Task: estimate the PET-MAD-S 1.6+D3(BJ) (machine-learned potential) result for Al3PSb2 [I-4m2].
Answer: conventional cell volume 310.2 Å³, number of formula units Z 2 and volume per atom 25.85 Å³

Q: What does r²SCAN give for Li2TaNbO6 [R3]?
A: The cell volume V (hexagonal axes) is 316.2 Å³, the number of formula units Z is 3 and the volume per atom is 10.54 Å³.

Task: estimate the GGA-PBE result for Fe2SiO4F2 [C2].
Answer: unit-cell volume 321.8 Å³, number of formula units Z 2 and volume per atom 17.88 Å³

Q: What does LAK give for Sc3HfAl2C2 [P3m1]?
A: The unit cell volume is 140.8 Å³, the number of atoms in the cell is 8 and the volume per atom is 17.60 Å³.